DFT results

According to r2SCAN, a neutral Zn vacancy defect in La$_6$Pd$_{13}$Zn$_4$ in Im$\bar{3}$m (Zn-rich) has a unrelaxed formation energy of 1.84 eV and a change of net moment of 0.0 μB.
According to r2SCAN, a neutral Sr vacancy defect in Ag$_2$Sr$_3$Zn$_9$ in Immm (site 2a at 0 0 0, Sr-rich) has a unrelaxed formation energy of 2.51 eV and a change of net moment of 0.0 μB.
At the r2SCAN level, a neutral O vacancy defect in Bi$_2$ClGdO$_4$ in P4/mmm (O-rich) shows a unrelaxed formation energy of 4.43 eV and a change of net moment of 0.0 μB.
According to r2SCAN, a neutral S vacancy defect in olivine GeMn$_2$S$_4$ (site 4c at 0.09 0.25 0.78, S-rich) has a unrelaxed formation energy of 2.51 eV and a change of net moment of 0.0 μB.
According to r2SCAN, a neutral Al vacancy defect in AlCuSe$_4$Zn$_2$ in I$\bar{4}$2m (Al-rich) has a unrelaxed formation energy of 4.65 eV.
At the r2SCAN level, a neutral Ir vacancy in BaIrIn4 in Pmma (Ir-rich) shows a unrelaxed formation energy of 1.53 eV and a change of net moment of 0.0 μB.
According to r2SCAN+rVV10, a neutral Te vacancy in telluronevskite (Bi3TeSe2) in P-3m1 (Te-rich) has a unrelaxed formation energy of 2.38 eV.
According to r2SCAN+rVV10, a neutral vanadium vacancy defect in CuO$_4$V in Imma (V-rich) has a unrelaxed formation energy of 15.13 eV.